First-principles data

formula & space group & theory & result \\
\hline
Ca$_{2}$Cu$_{3}$Ga intermetallic & Cm & DFT (r2SCAN) & volume of the conventional unit cell (Z = 2) 226.1 Å³ \\
HfZrVS$_{6}$ (hafnium zirconium vanadium sulfide) & P3m1 & rev-vdW-DF2 & conventional cell volume (9 atoms) 184.4 Å³ \\
Pt3Cu4 & C2/m & PET-OMAD-S (machine-learned potential) & conventional cell volume 182.3 Å³; number of formula units Z 2; volume per atom 13.02 Å³ \\
HgZnTe$_{2}$ (mercury zinc telluride) & P3m1 & DFT (PBE) & unit cell volume 133.9 Å³; number of atoms in the cell 4 \\
MgAl$_{2}$Se$_{4}$ (magnesium aluminum selenide) & Aem2 & DFT (PBEsol) & unit cell volume (Z = 4) 697.7 Å³ \\
hexagonal EuCl$_{3}$ & - & DFT (r2SCAN) & unit cell volume 202.0 Å³; number of atoms in the cell 8; volume per atom 25.25 Å³ \\
CoPdPt2Se6 & R-3 & DFT (PBEsol) & unit cell volume (hexagonal axes) 583.6 Å³; number of atoms in the cell 30 \\
Li$_{2}$HgIn$_{2}$S$_{5}$ (lithium mercury indium sulfide) & Cm & DFT (r2SCAN) & unit cell volume (20 atoms) 467.8 Å³ \\